At the r²SCAN level, Ba14 Ca1 N6 Na14 (Fm-3m, cubic) (remark: metallic, and in good metals electrons carry most of the heat) shows a bulk/shear modulus ratio of 1.71, a longitudinal sound velocity of 2.22 km/s, a speed of sound (transverse waves) of 1.27 km/s, a Debye sound velocity v_D of 1.42 km/s, a Debye temp. of 122 K and a κ_ph,min of 0.22 W/m-K.
According to r2SCAN+rVV10, S2 Se6 Sn3 W1 (P3m1, trigonal) has a volume of 23.6 A^3/atom.
According to HSE06, K5CuO2(O2) (Cc) (temperature: 300) has a lattice part of the thermal conductivity parallel to c at 300 K (Boltzmann transport theory, HSE06 hybrid DFT) of 0.85 W/m-K.
At the r2SCAN+rVV10 level, melt-quenched amorphous Hf-Ba-O-N (cation ratio Hf:Ba = 65:35, N/(N+O) = 0.31) (remark: a learned potential made the glass) shows an amorphous limit of thermal conductivity (Cahill–Pohl) at 300 K of 0.64 W/m-K, a high-temperature amorphous limit of thermal conductivity (Cahill–Pohl) of 0.68 W/m-K, a longitudinal sound velocity of 3.88 km/s and a transverse sound velocity of 1.99 km/s.